Simulation summary

- In2Al3P2Sb3 (space group Cm): B1WC calculated smallest direct gap 1.499 eV
- Sr3AgSbO6 (space group R-3c): r2SCAN meta-GGA field gradient Vzz (Sb) 1.49 ×10²¹ V/m², field gradient's asymmetry (Sb) 0.00, quadrupole coupling size (Sb) 19.6 MHz, highest NQR line (Sb) 5.89 MHz, field gradient Vzz (O) 6.65 ×10²¹ V/m², field gradient's asymmetry (O) 0.48
- InMgCa (space group P4/nmm): MS-PBEl formation energy -0.36 eV per atom
- Al4RhCaSi2 (space group P4/mmm): r2SCAN meta-GGA formation energy -0.57 eV per atom
- barium silicofluoride (space group R-3m), self-trapped hole (STH): r2SCAN meta-GGA trapping energy 1.35 eV, level above valence band 3.75 eV, distortion energy 2.40 eV
- NiPtF6 (space group P-31c): r2SCAN+U energy above hull 9 meV/atom, density 6.51 g/cm³, formation energy with spin-orbit coupling -1.867 eV/atom [measured: NiPtF6 (LiSbF6 type, R-3): density = 6.35 g/cm³ (powder)]
- MnCu2GeTe2S2 (space group Fmm2): r2SCAN meta-GGA field gradient Vzz (Cu) 2.19 ×10²¹ V/m², field gradient's asymmetry (Cu) 0.37, quadrupole coupling size (Cu) 11.6 MHz, highest NQR line (Cu) 5.95 MHz, field gradient Vzz (Mn) -4.03 ×10²¹ V/m², field gradient's asymmetry (Mn) 0.17
- stack of two PbO monolayers: r2SCAN+rVV10 (remark: this method failed a lab check: normal stiffness) normal stiffness 44.7 GPa/nm
- AgBa2SbO6 (space group I4/m), (100)-oriented surface, 8.4 Å thin film: vdW-DF-cx surface electron affinity 5.22 eV
- La2BiAs (space group P63/mmc): r2SCAN+rVV10 volume 33.2 Å³ per atom
- CuAl in contact with 6H-SiC(0001): r2SCAN with HSE06 band edges (remark: this method failed its lab check) electron barrier 1.21 eV, hole barrier 1.70 eV
- Sc2YIO8 (space group Cmmm): r2SCAN meta-GGA electron mass (along a) 0.55 m_e, electron mass (along b) 0.83 m_e, electron mass (along c) 1.4 m_e
- Zn2Mg2Sr (space group C2/m): HSE06 hybrid DFT (remark: without LO-TO splitting) highest zone-center phonon frequency 237 cm⁻¹
- Mn10Li9O20 (space group P1): r2SCAN+U largest atomic moment 3.36 μB, magnetisation 0.00 T, lead of parallel spins over the best other order -32 meV per magnetic atom
- Cs2LiSbBr6 (space group Fm-3m): r2SCAN+rVV10 highest NQR line (Br) 95.2 MHz
- ZrTiSe4 (space group P2/m): r2SCAN + spin-orbit coupling (remark: The undoped crystal's own electrons and holes change the coefficient by 10 μV/K or more up to 10¹⁹ per cm³ at 300 K, up to 10²⁰ at 600 K and up to 10²⁰ at 900 K, and the second set's often at heavier doping and lower temperature too. Those values hang on the overlap, and on giving electrons and holes the same relaxation time. r2SCAN can close a real gap. HSE06 gives these bands a gap of 0.23 eV) undoped Seebeck coefficient (300 K) 20 μV/K, undoped Seebeck coefficient (600 K) 22 μV/K, undoped Seebeck coefficient (900 K) 22 μV/K
- Ba6Bi3O (space group Cmc21): r2SCAN+rVV10 elastic constant (C11) 34.0 GPa, elastic constant (C12) 15.6 GPa, elastic constant (C13) 16.4 GPa, elastic constant (C22) 35.3 GPa, elastic constant (C23) 16.7 GPa, elastic constant (C33) 40.3 GPa
- W5Ta2 (space group R-3m): OFR2 volume 16.2 Å³ per atom
- 1T-hafnium(IV) selenide (space group P-3m1), T/K = 600: r2SCAN+rVV10 median free path (heat carriers) 32 nm, median speed (heat carriers) 2.5 km/s, median lifetime (heat carriers) 11 ps
- CuIrSc2 (space group Fm-3m), (110) plane strained biaxially by +2.4%, remaining dimensions unchanged: MACE-MPA-0 (machine-learned potential) lowest optical phonon at the zone centre (negative if imaginary) 54.38 cm⁻¹
- MnLaSbO6 (space group P312), under biaxial strain of -2% in the (0001) plane: GGA-PBEsol net magnetic moment 0.33 μB per atom
- ZnB2S4O16 (space group P21/c): r2SCAN meta-GGA gap slope with pressure 68.2 meV/GPa, calculated gap slope with log volume -3.02 eV, calculated least direct gap slope with log volume -3.02 eV, hydrostatic bulk modulus 44.3 GPa
- InBiPbO6 (space group P4_2nm): HSE06 hybrid DFT calculated least direct gap 0.59 eV, calculated band gap with spin-orbit coupling 0.64 eV, calculated least direct gap with spin-orbit coupling 0.64 eV
- ZnPd2FeP (space group P4/nmm): r2SCAN meta-GGA largest atomic moment 2.38 μB, magnetisation 0.00 T, size of the spin polarisation at Fermi level 0.00 %, lead of parallel spins over the best other order -190 meV per magnetic atom
- RbCdInI4 (space group P21/m): r2SCAN+rVV10 volume 42.0 Å³ per atom
- calcium difluoride (space group Fm-3m), Y_Ca–H_i: HSE06 hybrid DFT (remark: Y_Ca–H_i(+2) is lower with its parts further apart; shallow levels aren't counted) highest stable charge 2 e
- Ca3BiSb (space group Pmmn): r2SCAN + spin-orbit coupling (remark: The undoped crystal's own electrons and holes change the coefficient by 10 μV/K or more up to 10¹⁸ per cm³ at 600 K and up to 10¹⁹ at 900 K, and the second set's often at heavier doping and lower temperature too. Those values hang on the gap, and on giving electrons and holes the same relaxation time. r2SCAN usually makes a gap too narrow) undoped conductivity over relaxation time (a, 600 K) 0.0059 ×10¹⁸ per Ω m s, undoped conductivity over relaxation time (a, 900 K) 0.10 ×10¹⁸ per Ω m s, undoped conductivity over relaxation time (b, 600 K) 0.013 ×10¹⁸ per Ω m s, undoped conductivity over relaxation time (b, 900 K) 0.18 ×10¹⁸ per Ω m s, undoped conductivity over relaxation time (c, 600 K) 0.0097 ×10¹⁸ per Ω m s, undoped conductivity over relaxation time (c, 900 K) 0.16 ×10¹⁸ per Ω m s
- stannous oxide (space group Pca2_1): r2SCAN+rVV10 calculated widest gap near the Fermi level 1.869 eV, calculated gap between filled and empty levels 1.869 eV [measured: SnO (P4/nmm): band gap = 0.7 eV (indirect, approximate)]
- La2Si2I (space group Imma): r2SCAN+rVV10 field gradient Vzz (La) -5.53 ×10²¹ V/m², field gradient's asymmetry (La) 0.05, quadrupole coupling size (La) 27.6 MHz, highest NQR line (La) 5.90 MHz, field gradient Vzz (Si) -2.15 ×10²¹ V/m², field gradient's asymmetry (Si) 0.89
- neodymium orthochromite (space group Pnma), T/K = 300: r2SCAN+U frequency below which heat is carried (50%) 59 cm-1, frequency below which heat is carried (90%) 234 cm-1
- magnesium scandium sulfide thiospinel, V_Mg center: HSE06 hybrid DFT transition level above valence band (+4/+3) 0.06 eV, transition level below conduction band (+4/+3) 2.57 eV, transition level above valence band (+3/+2) 0.08 eV, transition level below conduction band (+3/+2) 2.55 eV, transition level above valence band (+2/-2) 0.83 eV, transition level below conduction band (+2/-2) 1.80 eV
- Ba2PtNiO6 (space group R-3m), on the lattice of Sr2PtNiO6: r2SCAN meta-GGA (remark: doubtful: the run may have ended in a false, metastable or unconverged electronic or spin state) net magnetic moment 0.12 μB per atom